| compound | symmetry | case | functional | remark | result |
|---|---|---|---|---|---|
| orthorhombic Sr₃CrP₃ | Cmce | - | r²SCAN+rVV10 | - | T_Curie 52 K; TMF 628 K; Curie–Weiss temperature 628 K; magnon bandwidth W 217 meV |
| orthorhombic YMnO3 | Pnma | at 300 K | r²SCAN+U | - | cubic-to-harmonic force ratio in percent at classical thermal displacements 15; percentage of the inverse lifetime of heat-carrying phonons due to four-phonon collisions 5; percentage of lattice thermal conductivity from wave-like tunnelling 9 |
| trigonal BaSr₂MgSi₂O₈ | P3̄m1 | - | r²SCAN+rVV10 | - | modulus of rigidity (G) 73 GPa; E 181 GPa |
| ZnO-SiO₂-Ga₂O₃ glass (molar ratio 52.3:34.1:13.6) | - | - | r²SCAN+rVV10 | a learned potential made the glass | minimum thermal conductivity at 300 K (Cahill-Pohl model) 0.98 W m-1 K-1; high-temperature amorphous limit of thermal conductivity (Cahill–Pohl) 1.1 W m-1 K-1; longitudinal acoustic velocity 5.27 km s⁻¹; transverse acoustic velocity 2.74 km s⁻¹ |
| monoclinic silver tetrachloroaurate | C2/c | - | r²SCAN+rVV10 | - | ΔE_hull 0.0 meV atom⁻¹; crystal binding energy relative to isolated atoms 2.61 eV per atom; D_calc 5.15 g/cm^3; ΔEf with SOC -0.582 eV per atom |
| orthorhombic La₂SnS₅ | Pbam | - | r2SCAN meta-GGA | - | average ion-clamped dielectric constant 9.84 |
| tetragonal Sc₂MgAu | P4/mmm | - | r2SCAN meta-GGA | - | Im ε_inter at ħω = 0.5 eV 48; Im ε_inter at ħω = 0.75 eV 41; Im ε_inter at ħω = 1 eV 47; Im ε_inter at ħω = 1.25 eV 28; Im ε_inter at ħω = 1.5 eV 23; Im ε_inter at ħω = 2 eV 15 |
| Ti₃Ga/germanium(001) | - | - | r²SCAN with HSE06 band edges | this method failed its lab check | Schottky barrier to the conduction band 0.46 eV; Schottky barrier to the valence band 0.19 eV |